Compound  Space group  System  Theory  Remark  Result
anatase TiO2  I41/amd  +1.5% shear strain between [001] and [100]  GFN1-xTB (tight binding)  -  elastic strain energy 0.272 meV per atom; τ 0.621 GPa
C6H10MnN8O  P-1  -  r2SCAN+rVV10  -  elastic tensor component C24 -1.9 GPa; elastic tensor component C25 2.4 GPa; elastic tensor component C26 -5.8 GPa; elastic tensor component C34 -5.0 GPa; elastic tensor component C35 -4.4 GPa; elastic tensor component C36 -1.9 GPa
ScAgSe2 (scandium silver selenide)  P-421m  -  PET-OMAD-S (machine-learned potential)  -  volume per atom 21 Å³ per atom
MgAlGaO4  Cmc21  -  MACE-MPA-0+D3(BJ) (machine-learned potential)  -  highest phonon frequency at q = 0 for the cell used in the calculation 748.5 cm-1; enthalpy of mixing ΔH_mix from the Cmcm end members MgAl2O4 and MgGa2O4 3.334 meV per atom
Fe-Pd-Au compound FePd6Au2  C2/m  -  r2SCAN + SOC  -  anisotropy constant K 0.15 MJ/m³; anisotropy energy E_ani 0.13 meV per magnetic atom; anisotropy field 0.85 T; magnetic hardness parameter √(K/(μ₀M_s²)) 0.99; theoretical maximum energy product 37 kJ/m³; spin magnetization 0.43 T
FrCeCuTe3  Cmcm  -  r2SCAN+rVV10  -  mean energy of the filled tellurium 5s states measured from the valence band edge -10.40 eV; per-atom electron population of the occupied Te(5p) states 4.6; mean energy of the filled tellurium 5p states measured from the valence band edge -1.88 eV
Rh-Al compound Rh7Al  Fm-3m  -  PET-OMat-S (machine-learned potential)  -  compression modulus 228 GPa
In (101) (I4/mmm)/LaRh (111) (Cmcm), fit 4  -  -  r2SCAN+rVV10  -  interface separation energy 1.92 J m⁻²; shortest distance across the interface 2.66 Å; contact potential 0.769 eV
SrCa3Ti4O12 (strontium calcium titanium oxide)  Pm  (12-1) face  r²SCAN  -  surface energy γ 1.2 J m⁻²
Tb2O2S  P-3m1  T = 600 K  r²SCAN  -  force from third-order IFCs as % of that from second-order IFCs at classical thermal displacements 20; percentage share of four-phonon interactions in the scattering of heat-conducting phonons 8; coherence contribution to lattice thermal conductivity in percent 2
CaAg2Au4Ge  R-3m  -  r²SCAN  -  per-atom electron population of the occupied Ge(4p) states 3.0; occupied Ge 4p band centre relative to EF -4.17 eV
Ag2SnTeS2  Imm2  small electron polaron  r2SCAN+rVV10  no self-trapped carrier was found  energy gain of the trapped state over the delocalized state 0.00 eV
La5Pt2O12 (lanthanum platinum oxide)  C2/m  (100) face, 2 La termination above 2 O  r²SCAN  -  direction-averaged surface stress (tensile positive) 0.5 N/m
Rb4PoO4  P-1  -  r²SCAN  -  per-atom electron population of the occupied Rb(4p) states 5.9; mean energy of the filled rubidium 4p states measured from the valence band edge -10.96 eV; per-atom electron population of the occupied Po(6p) states 2.0; mean energy of the filled polonium 6p states measured from the valence band edge -4.12 eV; per-atom electron population of the occupied O(2p) states 5.2; mean energy of the filled oxygen 2p states measured from the valence band edge -2.00 eV
V-Ru-Ir compound V4Ru5Ir  C2/m  -  r²SCAN  -  mean imaginary dielectric constant ε₂ due to interband transitions at wavelengths of 800 to 2500 nm 57
Ti-Zn-Al-Ga compound Ti10Zn8AlGa  I4/mmm  -  GGA-PBEsol  -  density of electronic states g(E) within roughly 0.4 eV on either side of the Fermi level 0.952 states/eV per atom
SrPtSb2  P21/m  -  r2SCAN+rVV10  -  ΔHf -0.8 eV per atom
La2Bi2OS4F  P-4m2  -  r²SCAN  -  calculated band gap with SOC 0.00 eV
YInGe  Cmcm  -  r²SCAN  -  reflectivity for light of wavelength 450 nm 58 %; reflectivity for light of wavelength 550 nm 58 %; reflectivity for light of wavelength 633 nm 60 %; reflectivity for light of wavelength 650 nm 59 %
BaMnF4  Cmc21  -  r2SCAN+U  -  calculated energy band gap 4.2 eV
LaHfNbO5 (lanthanum hafnium niobium oxide)  Pbam  -  r²SCAN  -  ρ_calc 7.43 g/cm^3; E_compound − E_competing phases 155 meV per atom; cohesion energy 7.20 eV per atom
Mn3Fe2Co2  R3m  -  GGA-PBEsol  -  ΔHf 0.0 eV per atom
graphite (C)  P63/mmc  1s core orbital of carbon  HSE  The crystal has few states at the Fermi level, so the lifted electron may raise that level in the supercell, and the energy with it. In r2SCAN such crystals' lines lay up to 0.8 eV above those with the electron taken out  core-level binding energy referenced to the Fermi level 284.04 eV
Nb3P (niobium phosphide)  P42/n  -  GGA-PBEsol  -  highest phonon energy ħω_max 49 meV
Rb2AuI  P4/mmm  -  GGA-PBEsol  -  effective mass of electrons 0.38 m_0
Al4NP2Sb  Ima2  -  GGA-PBEsol  -  volume per atom 19 Å³ per atom
MnFeGe (manganese iron germanide)  P-3m1  (0001) face, a half-occupied layer of Mn termination above Ge  r²SCAN  -  magnetization integrated within the sphere around each topmost Mn atom 3.92 μ_B; magnetization integrated within the sphere around each topmost Fe atom 2.29 μ_B
Ga2AlNAs2  I-4m2  external pressure of 2.5 GPa  r²SCAN  -  volume per atom 18 Å³ per atom
Bi2Ge3Se6  R3m  -  HSE06 with spin-orbit coupling  -  calculated energy band gap 0.0 eV
CdInAsS  R3m  substitutional N on the S site, defect formation energy minimized over growth conditions  r2SCAN+rVV10 with HSE06 band edges  -  formation energy ΔEf with the Fermi level at the center of the bandgap 2.26 eV
Cs2Th2Te5 (cesium thorium telluride)  Cmce  -  r2SCAN+rVV10  -  compression modulus 31 GPa
TaNb2VTe8  R3m  -  r2SCAN+rVV10  -  plasma frequency 1.70 eV; root mean square (RMS) electron velocity on the Fermi surface 2.73 ×10⁵ m/s; ρ·λ 51.9 ×10⁻¹⁶ Ω m²; minimum plasma frequency 1.11 eV; maximum plasma frequency 1.93 eV; electrical resistivity times electron mean free path (ρ·λ) for transport along the best axis 38.5 ×10⁻¹⁶ Ω m²